First-principles data

La2Pt6Ga (No. 12); r2SCAN; mean interatomic distance between platinum and its 10 nearest neighbouring atoms: 2.877 Å